First-principles data

compound & symmetry & theory & result \\
\hline
SnCoRu₂ & #221 & SevenNet-l3i5 (machine-learned potential) & volume of the unit cell (16 atoms) 234.0 Å³ \\
BiGaKH & #156 & r²SCAN50 & conventional cell volume 101.7 Å³; number of atoms in the cell 4; volume per atom 25.43 Å³ \\